[HSE06 with spin–orbit coupling] Ge₁₋ₓSnₓ (x = 0.0625)/InₓGa₁₋ₓAs (x = 0.125) interface on a (110) Ge substrate (remark: this method failed a lab check: barrier for electrons): electron barrier from the first layer into the second = -0.011 eV
[LDA] copper aluminum telluride (CuAlTe₂) [I4̄2d, No. 122]: formation energy = -0.3 eV per atom